When ScSiTi (P4/nmm) is calculated with r2SCAN meta-GGA, the unit cell volume (Z = 2) is 109.3 Å³.
We ran DFT (PBEsol) on MoP5Ta2Zr2 (P-6m2) and found that its volume of the conventional unit cell is 162.1 Å³ and its number of formula units Z is 1.
We ran DFT (PBEsol) on C15 HfZn2 (Fd-3m) and found that its cell volume V is 378.6 Å³, its number of atoms in the cell is 24 and its volume per atom is 15.77 Å³.
We ran PET-OMAD-S (machine-learned potential) on ordered In0.5Al0.5P0.25Sb0.75 (R3m) and found that its unit cell volume (hexagonal axes, 24 atoms) is 702.5 Å³.
When C3H6B5P5O20 (P21) is calculated with HSEsol, the unit cell volume (78 atoms) is 760.5 Å³.
We ran WC on δ-niobium mononitride and found that its unit cell volume (Z = 4) is 85.10 Å³ and its volume per atom is 10.64 Å³.
We ran PET-OMat (a learned potential that was trained on PBE), at its own relaxed structure and not DFT's on polydymite (trinickel tetrasulfide) and found that its volume of the unit cell is 838.3 Å³ and its number of atoms in the cell is 56.
We ran PET-OMat-S (machine-learned potential) on MnS (manganese monosulfide) (Fm-3m) and found that its volume of the unit cell (Z = 4) is 123.0 Å³.
We ran HSE06 hybrid DFT on NOY2 (R-3m) and found that its unit cell volume (hexagonal axes) is 168.7 Å³ and its number of formula units Z is 3.
We ran PET-OMat-S (machine-learned potential) on CuSbSe2 (copper antimony diselenide) (P3m1) and found that its cell volume V is 106.4 Å³ and its number of formula units Z is 1.
We ran SevenNet-l3i5 (machine-learned potential) on Al2InGaO6 (R3) and found that its unit cell volume (hexagonal axes) is 300.3 Å³, its number of atoms in the cell is 30 and its volume per atom is 10.01 Å³.
We ran DFT (PBE) on CuZnO2 (P3m1) and found that its unit-cell volume (Z = 2) is 96.73 Å³ and its volume per atom is 12.09 Å³.
We ran MS2 on Ba3Ca (Fm-3m) and found that its unit-cell volume is 923.1 Å³ and its number of formula units Z is 4.
We ran HSE06 hybrid DFT on Au2CdGeS3Se (Cm) and found that its conventional cell volume (16 atoms) is 386.7 Å³.
We ran SevenNet-l3i5 (machine-learned potential) on C15 Co2Ta (Fd-3m) and found that its unit cell volume is 304.2 Å³ and its number of formula units Z is 8.
When BaAgSeI (R-3m) is calculated with r2SCAN+rVV10, the unit cell volume (hexagonal axes) is 825.1 Å³ and the number of atoms in the cell is 24.